## monoclinic I4 Na1 Sb1 (space group C2/m)
r²SCAN+rVV10 shifted to the HSE06 gap results
refractive index at 589 nm (at 15° from c): 2.89
refractive index at 589 nm (at 45° from a): 2.92
refractive index at 589 nm (along b): 3.05

## cubic V8C7 (vanadium carbide) (space group P4332), XPS V 2p signal, reference: vanadium, in space group 229
r2SCAN results
binding energy from the Fermi level: 513.30 eV
binding energy shift: 1.20 eV
initial state part of the shift: 1.23 eV
screening part of the shift: -0.03 eV

## monoclinic Sr2AgZnN (strontium silver zinc nitride) (space group P21/m)
r2SCAN results
field gradient Vzz (N): 2.02 ×10²¹ V/m²
field gradient's asymmetry (N): 0.15
quadrupole coupling size (N): 0.999 MHz
highest NQR line (N): 0.786 MHz

## cubic intermetallic AuBi (space group Fm-3m)
r²SCAN+rVV10 results
mean Bader basin volume (Au): 25.4 Å³
mean Bader basin volume (Bi): 24.6 Å³

## CuHg2AlS4 (space group I-4)
PBEsol results
elastic constant C44: 33.22 GPa
Poisson's ratio (Hill average): 0.354
longitudinal speed of sound in a polycrystal: 4.175 km/s
transverse speed of sound in a polycrystal: 1.987 km/s
elastic Debye temperature: 239.7 K

## monoclinic Ba3Ca2Sb4 (barium calcium antimonide) (space group C2/m)
r²SCAN+rVV10 results
calculated band gap with spin-orbit coupling: 0.00 eV

## Lu4Hf3O12 (space group P-1)
r2SCAN results
bulk over shear modulus: 2.22
longitudinal sound speed: 5.46 km/s
transverse sound speed: 2.90 km/s
mean sound speed: 3.24 km/s
Debye temperature: 414 K
minimum lattice thermal conductivity: 1.2 W/(m K)

## BeSiB2P4 (space group I-4)
r2SCAN results
density: 2.71 g/cm³
energy above competing phases: 84 meV/atom
cohesive energy: 4.68 eV/atom

## trigonal Ga2 Mg2 S4 Se1 (space group P-3m1), Mg-site Al (Al(Mg)), growth conditions giving the lowest defect formation energy
r²SCAN+rVV10 with HSE06 band edges results
formation energy with Fermi level at valence band top (charge +1): -0.77 eV
formation energy with Fermi level at valence band top (charge 0): 0.54 eV
formation energy with Fermi level at valence band top (charge -1): 2.46 eV

## orthorhombic Cs4RbBr5 (cesium rubidium bromide) (space group Immm)
r²SCAN+rVV10 results
nearest neighbours (Rb–Br): 3.45 Å
nearest neighbours (Cs–Br): 3.57 Å

## monoclinic Na3BiO4 (sodium bismuth oxide) (space group P2/c)
HSE06 results
lattice thermal conductivity in its best direction at 300 K by the Boltzmann equation in HSE06: 3.01 W/(m K)

## L12 NdPt3
r2SCAN results
states at the Fermi level: 0.66 per eV per atom

## tetragonal Zr2FeGe2 (zirconium iron germanide) (space group P4/mbm)
r2SCAN results
electrons per atom (filled shells, Ge 4p): 3.0
band centre from the Fermi level (filled shells, Ge 4p): -3.48 eV

## monoclinic Se2 Sr1 Te1 (space group Pm), Se-site I (I(Se)), Wyckoff 2c, x = -0.01, y = 0.25, z = 0.65, in the chemical potential limit that most favors the defect
r²SCAN+rVV10 with HSE06 band edges results
formation energy with Fermi level at valence band top (charge +1): 0.77 eV
formation energy with Fermi level at valence band top (charge 0): 1.70 eV

## monoclinic intermetallic MoRu2 (space group C2/m)
r2SCAN results
resistivity times mean free path along worst axis: 10.3 ×10⁻¹⁶ Ω m²

## orthorhombic intermetallic MgTiCu4 (space group Cmmm), with the lattice vectors of MgTiAu4
HSE06 results
lowest optical phonon at the zone centre (negative if imaginary): 37.71 cm⁻¹

## monoclinic Rb3ThPu2S6 (rubidium thorium plutonium sulfide) (space group C2/m)
r²SCAN+rVV10 results
formation energy: -1.98 eV per atom

## monoclinic As4 Hf2 Ni2 Pd2 Ti1 (space group Pm)
HSE06 + spin-orbit coupling results
undoped Seebeck coefficient (third, 300 K): -2 μV/K
undoped Seebeck coefficient (third, 600 K): -3 μV/K
undoped Seebeck coefficient (third, 900 K): -18 μV/K

## tetragonal Mg30NbVO32 (magnesium niobium vanadium oxide) (space group P4/mmm)
r²SCAN+U results
density: 3.80 g/cm³
energy above competing phases: 50 meV/atom

## hexagonal C1 Sb1 Zr2 (0001) surface (space group P63/mmc)
r2SCAN results
surface energy: 1.60 J/m²

## rhombohedral intermetallic TaFeZn (space group R-3m)
r2SCAN results
mean Bader basin volume (Ta): 16.0 Å³
mean Bader basin volume (Fe): 12.7 Å³
mean Bader basin volume (Zn): 13.0 Å³

## ZrTi2Ni9 (space group R-3m)
HSE06 + spin-orbit coupling results
undoped conductivity over relaxation time (a, 300 K): 100 ×10¹⁸ per Ω m s
undoped conductivity over relaxation time (a, 600 K): 110 ×10¹⁸ per Ω m s
undoped conductivity over relaxation time (a, 900 K): 120 ×10¹⁸ per Ω m s
undoped conductivity over relaxation time (c, 300 K): 160 ×10¹⁸ per Ω m s
undoped conductivity over relaxation time (c, 600 K): 160 ×10¹⁸ per Ω m s
undoped conductivity over relaxation time (c, 900 K): 170 ×10¹⁸ per Ω m s

## chalcopyrite MgSiP2, conduction-band electrons
HSE06 + spin-orbit coupling results
Seebeck coefficient at 300 K (doping 1e+18 per cm³): -356 μV/K
Seebeck coefficient at 300 K (doping 1e+19 per cm³): -171 μV/K
Seebeck coefficient at 300 K (doping 1e+20 per cm³): -49 μV/K

## R-3m RbSmSe2(0001) covered by P-3m1 magnesium iodide (0001)
r²SCAN+rVV10 results
work of separation: 0.151 J/m²
shortest distance across: 3.84 Å
interface dipole: 0.723 eV